| formula | space group | method | remark | result |
|---|---|---|---|---|
| CaAlO(BO3) | Pccn, orthorhombic | DFT-r2SCAN | - | total magnetic moment per formula unit 0.00 μB |
| Bi4Sn3Te4 | R-3m | r²SCAN+rVV10 | - | total magnetic moment per formula unit 0.00 μB |
| MgNb2O6 | P42/mnm | DFT-HSE06 | - | net moment 0.00 μB/formula unit |
| Cs2Ni2PaS4 | C2/m, monoclinic | DFT-r2SCAN | - | total spin moment 0.00 μB per formula unit |
| RbCuUTe3 | Cmcm | r²SCAN+rVV10 | - | net moment per formula unit 0.00 μB |
| VTlF3 | Pm-3m, cubic | rSCAN | - | total magnetic moment per formula unit 0.00 μB |
| CuOsO3 | C2/m, monoclinic | DFT-r2SCAN | - | magnetic moment 0.00 μB per formula unit |
| Ir2InGa2 | P4/nmm, tetragonal | DFT-r2SCAN | - | magnetic moment 0.00 μB per formula unit |
| Zr3NbCo8 | R3m | DFT-r2SCAN | - | net magnetic moment 9.5 μB per formula unit |
| TiBO3 | C2/c, monoclinic | r²SCAN+U | the magnetic order is undecided | total spin moment per formula unit 1.0 μB |
| YAlTeO6 | P312, trigonal | DFT-r2SCAN | - | net magnetic moment 0.00 μB per formula unit |
| BaMn2F8 | I422, tetragonal | DFT-r2SCAN | - | total spin moment 0.00 μB per formula unit |
| Mn2CrSiS6 | R3, rhombohedral | DFT-r2SCAN | another spin order may be lower | net magnetic moment 12.0 μB per formula unit |
| Pd6CuSn2 | C2/m, monoclinic | DFT-r2SCAN | - | net moment per formula unit 0.00 μB |
| MgHgO2 | R-3m, rhombohedral | r²SCANh | - | net magnetic moment per f.u. 0.00 μ_B |
| Cu2SiO4 | I4_1/amd, tetragonal | DFT-r2SCAN | other calculations of this phase find no net moment | net magnetic moment 2.00 μB per formula unit |
| V2Al | Fmmm, orthorhombic | DFT-r2SCAN | the magnetic order is undecided | net magnetic moment per f.u. 0.00 μ_B |
| Zr8O3N4 | R-3m | DFT-r2SCAN | - | total magnetic moment 0.00 μB per formula unit |
| Li3Ni4Sn2 | P-3m1, trigonal | DFT-r2SCAN | the magnetic order is undecided | magnetic moment 0.43 μB/formula unit |
| B20 MnSi | P213 | DFT-HSE06 | - | net moment 2.41 μB/formula unit |
| Ca3La3Lu3Ir | P6_3/mmc, hexagonal | DFT-r2SCAN | - | total magnetic moment 0.00 μB per formula unit |
| LaMgNi2Ge2 | P-3m1, trigonal | DFT-r2SCAN | - | total spin moment 0.00 μB/formula unit |
| Na2MgSn | P6_3/mmc, hexagonal | DFT-r2SCAN | - | total spin moment 0.00 μB per formula unit |
| HfTa2B4 | Immm, orthorhombic | DFT-PBE | - | net moment per formula unit 0.00 μB |
| Cs2HgAuF6 | I4/mmm, tetragonal | DFT-r2SCAN | - | total magnetic moment per formula unit 0.00 μB |
| SnSiSe3 | P21/m | rev-vdW-DF2 | - | total spin moment 0.00 μB/formula unit |
| MgP3O9 | Cc, monoclinic | DFT-r2SCAN | - | total magnetic moment 1.00 μB/formula unit |
| Sc2MnPt9 | P4/mmm | r²SCAN+rVV10 | - | total spin moment 4.79 μB/formula unit |
| Mn5Ga3Ge2 | Cmcm, orthorhombic | DFT-r2SCAN | the magnetic order is undecided | magnetic moment per formula unit 0.00 μB |
| V36Au12C25 | P31m, trigonal | DFT-r2SCAN | - | magnetic moment 0.00 μB/formula unit |
| Pb2CoZnS4 | P4/mmm, tetragonal | WC | another spin order may be lower | total magnetic moment 1.83 μB per formula unit |
| LiFe2Si | Fm-3m, cubic | mBEEF | another spin order may be lower | magnetic moment per formula unit 2.57 μB |